Simulation summary

According to r2SCAN, In4La5 in C2/m has a mean Bader charge (La) of 1.18 e and a mean Bader charge (In) of -1.47 e. At the r2SCAN level, Pt3Ge in C2/m shows a mean Bader charge (Pt) of -0.31 e and a mean Bader charge (Ge) of 0.92 e. At the r2SCAN level, YNiSiN in P4/nmm shows a mean Bader charge (Y) of 1.92 e, a mean Bader charge (Ni) of -0.60 e, a mean Bader charge (Si) of 0.86 e and a mean Bader charge (N) of -2.18 e. According to r2SCAN+U, Pu3Cl3F5 in P-62m has a mean Bader charge (Pu) of 2.10 e, a mean Bader charge (Cl) of -0.75 e and a mean Bader charge (F) of -0.81 e. According to r2SCAN+rVV10, ordered Ba3Sb0.5P1.5 in P21/m has a mean Bader charge (Ba) of 1.28 e, a mean Bader charge (Sb) of -1.89 e and a mean Bader charge (P) of -1.92 e. At the r2SCAN level, Ag2MgBa3 in P4/mmm shows a mean Bader charge (Ba) of 1.05 e, a mean Bader charge (Mg) of -0.80 e and a mean Bader charge (Ag) of -1.18 e. According to r2SCAN+rVV10, SnCaNa2As2 in Pmc21 has a mean Bader charge (Na) of 0.81 e, a mean Bader charge (Ca) of 1.41 e, a mean Bader charge (Sn) of 0.09 e and a mean Bader charge (As) of -1.56 e. At the r2SCAN level, Mo6HfCs8O24 in C2/m shows a mean Bader charge (Cs) of 0.90 e, a mean Bader charge (Hf) of 2.79 e, a mean Bader charge (Mo) of 2.68 e and a mean Bader charge (O) of -1.09 e. At the r2SCAN+U+rVV10 level, fluckite CaMn(HAsO4)2·2H2O shows a mean Bader charge (Ca) of 1.66 e, a mean Bader charge (Mn) of 1.60 e, a mean Bader charge (H) of 0.64 e, a mean Bader charge (As) of 2.83 e and a mean Bader charge (O) of -1.27 e. According to r2SCAN, Pt4Co in I4/mmm has a mean Bader charge (Co) of 0.64 e and a mean Bader charge (Pt) of -0.16 e. At the r2SCAN level, GaPd5Si in P4/mmm shows a mean Bader charge (Pd) of -0.33 e, a mean Bader charge (Ga) of 0.68 e and a mean Bader charge (Si) of 0.99 e. At the r2SCAN level, Ag6Y2Ca in P6/mmm shows a mean Bader charge (Ca) of 1.39 e, a mean Bader charge (Y) of 1.67 e and a mean Bader charge (Ag) of -0.79 e.